{"compound": "AgOF", "space_group": "P-1", "method": "r²SCAN", "largest site-resolved magnetic moment [Bohr magnetons]": 0.51, "magnetic polarization J [T]": 0.00, "min(E_non-FM) − EFM [meV per magnetic atom]": -12}
{"compound": "InGaTiF6", "space_group": "C2", "method": "r²SCAN+U", "effective electron mass m*e (∥ [101]) [m_0]": 9.5, "effective electron mass m*e (∥ [10−1]) [m_0]": 15, "electron effective mass along the b axis [m_0]": 29}
{"compound": "ScSi on InP(110)", "method": "r²SCAN with HSE06 band edges", "remark": "this method failed a lab check: a barrier's change between two contacts on one III–V crystal; this method failed a lab check: a barrier's change between two nitrides or other such compounds on Si or Ge", "electron Schottky barrier [eV]": 0.292, "hole Schottky barrier [eV]": 1.04}
{"compound": "Fm-3m Cu(110) on Pnma GaO2H(100)", "method": "r²SCAN+rVV10", "shortest nearest-neighbor distance across the interface [angstrom]": 2.13, "interface dipole potential step ΔV [eV]": 0.653}
{"compound": "YAgSnS3", "space_group": "P2_1/m", "method": "r²SCAN", "E_hull [meV atom⁻¹]": 110, "cohesion energy [eV atom⁻¹]": 4.28, "mass density [g cm⁻³]": 4.89, "heat of formation with spin-orbit effects included [eV atom⁻¹]": -1.093}
{"compound": "Ga5BAs6", "space_group": "Pm", "method": "HSE06", "calculated VBM–CBM gap [eV]": 1.15}
{"compound": "NpNiSn", "space_group": "Pnma", "method": "r²SCAN", "avg. Bader vol. (Np) [Å3]": 22.6, "avg. Bader vol. (Ni) [Å3]": 16.6, "avg. Bader vol. (Sn) [Å3]": 23.4}
{"compound": "SrBi6O4(PO4)4", "space_group": "P-1", "system": "neutral P vacancy, site 2i at 0.35 0.4 0.26, P-rich", "method": "r²SCAN", "unrelaxed formation energy E_f [eV]": 16.30, "Δμ_tot [Bohr magnetons]": 1}